| Formula | Symmetry | Method | Result |
|---|---|---|---|
| intermetallic Y3ScIr4 | P4/mmm | DFT (PBEsol) | volume of the conventional unit cell (Z = 1) 148.4 Å³; volume per atom 18.55 Å³ |
| potassium lead iodide K2PbI4 | Cmmm | HSEsol | unit cell volume 672.8 Å³; number of atoms in the cell 14; volume per atom 48.06 Å³ |
| Re2Al | I4/mmm | HSEsol | volume of the conventional unit cell (Z = 2) 83.34 Å³; volume per atom 13.89 Å³ |
| spinel CuIr2S4 | - | DFT (PBE) | volume of the conventional unit cell (Z = 8) 979.5 Å³; volume per atom 17.49 Å³ |